Computed values

KInS (P21/m), +2% biaxial strain in the (001) plane / PBEsol / lowest optical-branch frequency at the BZ center (negative for an imaginary mode) 49.35 1/cm / one-third of the trace of the high-frequency dielectric tensor 7.104 / n_avg (long-wavelength limit, mean over directions) 2.665
KUF6 (R-3) / SevenNet-l3i5 (machine-learned potential) / lowest optical-branch frequency at the BZ center (negative for an imaginary mode) 59.41 1/cm
BaB2PbO6 (R-3), +2% biaxial strain in the (10-10) plane / r2SCAN / lowest optical-branch frequency at the BZ center (negative for an imaginary mode) 73.74 1/cm / one-third of the trace of the high-frequency dielectric tensor 3.572 / n_avg (long-wavelength limit, mean over directions) 1.890
TiCu2Al (Fm-3m), +3% uniaxial strain along [110] / EAM (force field) / lowest optical-branch frequency at the BZ center (negative for an imaginary mode) 154.5 1/cm
SrCuZn2Ga (Imm2) / PET-MAD-S 1.6 (machine-learned potential) / lowest optical-branch frequency at the BZ center (negative for an imaginary mode) 77.03 1/cm
B2CTe (I-42d) / r2SCAN / lowest optical-branch frequency at the BZ center (negative for an imaginary mode) 179.6 1/cm
IrRh7 (Fm-3m) / LDA / lowest optical-branch frequency at the BZ center (negative for an imaginary mode) 130.0 1/cm
LiSc2TaO6 (R3) / optPBE-vdW / lowest optical-branch frequency at the BZ center (negative for an imaginary mode) 156.5 1/cm